Computed values

Crystal  Symmetry  Theory  Remark  Result
ordered BaSe0.25S0.75  Cmmm, #65  r²SCAN and r²SCAN+rVV10  -  static dielectric constant 12.6
Mg4La4N4S3O  Cm  MACE-MPA-0 (machine-learned potential)  doubtful: the cell and its end members may not have kept one structure  energy of mixing from MgLaNO and MgLaNS in the Pmc21 structure 65.60 meV/atom